Calculated properties

According to DFT (r2SCAN), MnCoIrSi (R-3m, rhombohedral) has a mass density of 11.31 g/cc, an energy above the lowest-energy combination of other phases of 19 meV per atom, a cohesive energy of 5.48 eV/atom and a Fermi-level density of states of 0.33 per eV per atom.
According to DFT (r2SCAN), LuYTa2O8 (C2, monoclinic) has a mass density of 8.63 g/cc, an energy above the lowest-energy combination of other phases of 5 meV per atom and a cohesive energy of 7.43 eV/atom.